DFT results

Mo2VCa2Rb3O12 (Cc, #9) | DFT-HSE06 | BTE-calculated a-axis lattice thermal conductivity κL at T = 300 K at the HSE06 level: 0.71 W/mK | bb component of the lattice thermal conductivity tensor at 300 K (BTE with HSE06 force constants): 0.67 W/mK | phonon thermal conductivity along c at 300 K from Boltzmann transport calculations with the HSE06 hybrid functional: 0.83 W/mK | Λ50 at 300 K (phonon BTE, HSE06): 10.0 nm | mean lattice contribution to the thermal conductivity at 300 K with all elements monoisotopic (Boltzmann equation, HSE06): 0.75 W/mK | 4ph share of the total scattering rate of heat-carrying phonons at 300 K (HSE06 phonon BTE): 22.8 %
DyTiSbO6 (P312) | DFT-HSE06 | BTE-calculated a-axis lattice thermal conductivity κL at T = 300 K at the HSE06 level: 7.66 W/mK | bb component of the lattice thermal conductivity tensor at 300 K (BTE with HSE06 force constants): 7.66 W/mK | phonon thermal conductivity along c at 300 K from Boltzmann transport calculations with the HSE06 hybrid functional: 6.33 W/mK | Λ50 at 300 K (phonon BTE, HSE06): 45.1 nm | mean lattice contribution to the thermal conductivity at 300 K with all elements monoisotopic (Boltzmann equation, HSE06): 7.25 W/mK | 4ph share of the total scattering rate of heat-carrying phonons at 300 K (HSE06 phonon BTE): 4.9 %